Simulation summary

| crystal | space group | theory | D_calc [g/cc] |
|---|---|---|---|
| BaAu5Si2 | Pnma | r2SCAN meta-GGA | 11.7 |